DFT results

When indium replacing germanium (In_Ge) (site 4 of 4) in tin germanide Sn5Ge7 (P2, no. 3) (1 in 14) is calculated with r2SCAN, the lattice constant a is 6.051 Å, the lattice constant b is 6.074 Å, the lattice constant c is 9.704 Å, the mean distance from the doped site to its 4 nearest neighbours is 2.700 Å and the change in volume per atom is 1.763 %.
We ran HSE06 on ScCrO3 (scandium chromite) (R3c, no. 161) and found that its theoretical band gap is 4.62 eV.
We ran HSE06 + spin-orbit coupling on Li2PtH2 (Immm) and found that its undoped conductivity over relaxation time (c, 300 K) is 23 ×10¹⁸ per Ω m s, its undoped conductivity over relaxation time (c, 600 K) is 23 ×10¹⁸ per Ω m s and its undoped conductivity over relaxation time (c, 900 K) is 22 ×10¹⁸ per Ω m s.
We ran r2SCAN+rVV10 on Im-3m Na(110) on Cmc21 Zn2PN3(100) and found that its shortest distance across is 2.31 Å and its interface dipole is -0.671 eV.
We ran r2SCAN+rVV10 on the (102) surface plane of Bi7 Cl8 O8 Tl1 (P4mm, no. 99) and found that its surface energy is 0.49 J/m2.
We ran PET-MAD-S 1.6 (machine-learned potential) on the potassium lithium yttrium iodide K2LiYI6 (R3, no. 146) (remark: without LO-TO splitting) and found that its top optical phonon is 184 cm-1.
We ran r2SCAN+U on the calcium manganese oxide CaMn2O6 (C2/m, no. 12) and found that its energy above hull is 176 meV/atom and its density is 3.85 g/cm³.
We ran r2SCAN on DyRh4B4 (P42/nmc) and found that its electrons per atom (filled shells, Dy 5d) is 2.0, its band centre from the Fermi level (filled shells, Dy 5d) is -3.62 eV, its electrons per atom (filled shells, Rh 4d) is 8.1, its band centre from the Fermi level (filled shells, Rh 4d) is -3.59 eV, its electrons per atom (filled shells, B 2p) is 2.4 and its band centre from the Fermi level (filled shells, B 2p) is -4.77 eV.
We ran r2SCAN + spin-orbit coupling on Cs2SeF6 (P-3m1) and found that its valence spin splitting is 0.00 meV, its valence spin splitting coefficient α is 0.00 eV Å, its conduction spin splitting is 0.00 meV and its conduction spin splitting coefficient α is 0.00 eV Å.
When the Ni-Co-Pd-Pt compound Ni2Co4PdPt (Pm, no. 6) is calculated with HSE06, the net moment is 1.37 μB/atom.
When the Sr-Mn-Sn compound SrMnSn (P4/nmm, no. 129) is calculated with r2SCAN, the bulk over shear modulus is 1.40, the longitudinal sound speed is 4.01 km/s, the transverse sound speed is 2.43 km/s, the mean sound speed is 2.68 km/s, the Debye temperature is 263 K and the minimum lattice thermal conductivity is 0.53 W/(m K).
We ran HSE06 on the sodium indium telluride NaInTe2 (R-3m, no. 166) and found that its theoretical least direct gap is 0.90 eV, its density is 5.40 g/cm³ and its energy above competing phases is 74 meV/atom.
We ran r2SCAN+U on the lithium chromium vanadium oxide LiCrV2O7 (C2, no. 5) and found that its mean electron mass is 2.30 m_e.
When the Hf-Nb-In compound Hf2Nb2In (I4/mmm, no. 139) is calculated with r2SCAN, the states at Fermi level with spin-orbit coupling is 0.81 per eV per atom.
We ran r2SCAN on the magnesium nickel silicide MgNi3Si2 (P6/mmm, no. 191) and found that its electrons per atom (filled shells, Ni 3d) is 8.9, its band centre from the Fermi level (filled shells, Ni 3d) is -2.45 eV, its electrons per atom (filled shells, Si 3p) is 3.2 and its band centre from the Fermi level (filled shells, Si 3p) is -4.65 eV.
We ran PBEsol on Ca1 Mn2 N1 P1 (Cmcm, no. 63) and found that its lattice constant a is 3.561 Å, its lattice constant b is 10.29 Å, its lattice constant c is 6.743 Å, its density is 5.242 g/cm³, its mean distance to the nearest neighbour is 2.017 Å and its mean distance from P to its 6 nearest neighbours is 2.307 Å.
We ran PET-OMAD-S (machine-learned potential) on PdZn5 (P-62m) and found that its lowest optical phonon at the zone centre (negative if imaginary) is 87.44 cm⁻¹.
We ran r2SCAN+rVV10 on amorphous Si75Al25 oxynitride with 20% N (remark: a learned potential made the glass) and found that its density is 2.47 g/cm³.
We ran r2SCAN+U on Co3Cr4(PO4)6 (P-1) and found that its net moment is 0.00 μB/atom.
When Al2 Se2 Te2 Zn1 (P1, no. 1) is calculated with HSE06, the theoretical band gap is 2.76 eV.
When Br2 Cl4 Ir1 Tl2 (C2/m, no. 12) is calculated with r2SCAN+rVV10, the states at the Fermi level per eV per atom of its element (Tl 6s) is 0.12, the states at the Fermi level per eV per atom of its element (Tl 6p) is 0.055, the states at the Fermi level per eV per atom of its element (Ir 5d) is 2.70, the states at the Fermi level per eV per atom of its element (Br 4p) is 0.43 and the states at the Fermi level per eV per atom of its element (Cl 3p) is 0.36.
When SbB2O4F (P32) (at 300 K) is calculated with r2SCAN, the median free path (heat carriers) is 43 nm, the median speed (heat carriers) is 2.9 km/s and the median lifetime (heat carriers) is 9.7 ps.
When pyrochlore-type scandium disilicate is calculated with r2SCAN (remark: has imaginary modes; without LO-TO splitting), the top optical phonon is 879 cm-1.
When the barium ruthenium silicide BaRuSi (Cmcm, no. 63) is calculated with r2SCAN+rVV10, the wavelength (dip in reflectance) is 720 nm and the reflectance (dip in reflectance) is 29 %.
We ran r2SCAN on Zn4Te3Se (P-43m) (remark: signs depend on the cell's orientation) and found that its second-harmonic coefficient (d14) is -43.7 pm/V.
We ran HSE06 on ScCuSn (P63mc) (remark: without LO-TO splitting) and found that its top optical phonon is 259 cm-1.
We ran r2SCAN on the Sr-Mg-In compound Sr2Mg16In (R3m, no. 160) and found that its states at the Fermi level is 0.42 per eV per atom.
We ran r2SCAN+rVV10 on the rubidium dysprosium holmium sulfide Rb3DyHo2S6 (C2/m, no. 12) (remark: 4f levels left out) and found that its energy above hull is 0.0 meV/atom and its density is 4.89 g/cm³.
When Rh2ZnAl (Fm-3m) (+1% uniaxial strain along [001]) is calculated with LDA, the theoretical band gap is 0.00 eV.
We ran r2SCAN on Ge1 Ni4 Si1 (Pnma, no. 62) and found that its permittivity at 633 nm (ε1) is -0.92 and its permittivity at 633 nm (ε2) is 23.
We ran r2SCAN+rVV10 on O5 Si1 Sn2 Zn1 (I4mm, no. 107) and found that its energy of formation is -1.77 eV/atom.
We ran r2SCAN+U on Mn3Sn(PO4)4 (Pm) and found that its bulk modulus is 46 GPa.